Computed values

Zn₃RbF₉ (space group P6/mmm) by r2SCAN → ⟨q_Bader⟩(Rb) 0.94 e, ⟨q_Bader⟩(Zn) 1.71 e, ⟨q_Bader⟩(F) -0.68 e
Sc3Fe (space group Pnma) by r2SCAN → ⟨q_Bader⟩(Fe) -2.81 e
AlMnCu₂ Heusler alloy (space group Fm3̄m) by r2SCAN → ⟨q_Bader⟩(Cu) -1.00 e, ⟨q_Bader⟩(Mn) 0.56 e, ⟨q_Bader⟩(Al) 1.43 e
NiZr₂GeSi (space group C2/m) by r2SCAN → ⟨q_Bader⟩(Zr) 1.44 e, ⟨q_Bader⟩(Ni) -0.76 e, ⟨q_Bader⟩(Ge) -0.75 e, ⟨q_Bader⟩(Si) -1.37 e
Zn₄Co₂Sc (space group I4/mmm) by r2SCAN → ⟨q_Bader⟩(Sc) 1.55 e, ⟨q_Bader⟩(Co) -0.17 e, ⟨q_Bader⟩(Zn) -0.30 e
K₂Cu₃ZnP₃O₁₂F (space group P2₁/m) by r2SCAN+U → ⟨q_Bader⟩(K) 0.89 e, ⟨q_Bader⟩(Cu) 1.30 e, ⟨q_Bader⟩(Zn) 1.41 e, ⟨q_Bader⟩(P) 3.87 e, ⟨q_Bader⟩(O) -1.50 e, ⟨q_Bader⟩(F) -0.75 e
GaRh₆Nb₅ (space group Immm) by r2SCAN → ⟨q_Bader⟩(Nb) 1.11 e, ⟨q_Bader⟩(Rh) -1.00 e, ⟨q_Bader⟩(Ga) 0.40 e
Zn₄Pd₅Fe (space group P4/mmm) by r2SCAN → ⟨q_Bader⟩(Fe) 0.70 e, ⟨q_Bader⟩(Pd) -0.51 e, ⟨q_Bader⟩(Zn) 0.46 e